Calculated properties

## ordered W0.5Mo0.5Se2 (space group P-6m2, #187), vacant selenium site (Vac_Se), at (x, y, z) = (0, 0, 0.37), Wyckoff 2g
r2SCAN+rVV10 with HSE06 band edges results
zero-phonon line for hole capture in charge state -1: 0.93 eV
relaxation energy E_rel (hole capture, initial charge -1): 0.07 eV
luminescence band maximum for radiative capture of a hole by the defect with charge -1: 0.85 eV
full width at half maximum of the emission band at 300 K for hole capture at charge -1: 0.15 eV

## RbZnH2Se2O6Cl (space group P2/c, #13), chlorine self-interstitial (Cl_i)
r2SCAN with HSE06 band edges results
remark: further charges may be stable
zero-phonon line for electron capture in charge state 0: 4.08 eV
relaxation energy E_rel (electron capture, initial charge 0): 1.66 eV
mean phonon energy E_ph for capture of an electron by the 0 charge state: 49 meV
lower-bound estimate of the Huang–Rhys parameter S for electron trapping in charge state 0: 34.1
configuration-coordinate crossing-point barrier for electron capture by the 0 charge state: 0.88 eV
peak photon energy emitted if electron capture by the 0 charge state is radiative: 2.42 eV